compound & method & remark & vibrational entropy at 300 K [k_B per atom] & zero-point energy [meV/atom] \\
\hline
amorphous Al70Mg30 oxide & r2SCAN+rVV10 & a learned potential made the glass & 1.68 & 86.8 \\
glassy silicon oxynitride (N/(N+O) = 0.48) & r2SCAN+rVV10 & a learned potential made the glass & 1.37 & 108 \\
melt-quenched amorphous Fe$_{0.56}$Ni$_{0.27}$B$_{0.17}$ & r2SCAN & a learned potential made the glass & 3.16 & 45.9 \\
melt-quenched amorphous Co$_{0.87}$Zr$_{0.07}$B$_{0.06}$ & r2SCAN & a learned potential made the glass; some cells are partly ordered & 3.51 & 38.6 \\